PET-MAD-S 1.6+D3(BJ) (machine-learned potential) run on YInN2 (P3m1, no. 156) finished: unit-cell volume = 160.8 Å³, number of formula units Z = 3
r2SCAN+D3(BJ) run on LuZnPTe (R-3m, no. 166) finished: unit-cell volume (hexagonal axes, Z = 6) = 578.1 Å³
r²SCAN run on Ti2VMo9 (Immm, no. 71) finished: unit-cell volume (Z = 2) = 368.8 Å³
r2SCAN+rVV10 run on In4GeTe7 (P-3m1, no. 164) finished: unit-cell volume = 367.3 Å³, number of formula units Z = 1